r2SCAN+DMFT at 600 K with a fixed double counting, paramagnetic, from the conductivity under 0.5 eV predicts that Co3Fe2Mn (P4/mmm) has a DMFT plasma frequency from the optical conductivity below 0.5 eV of 4.82 eV.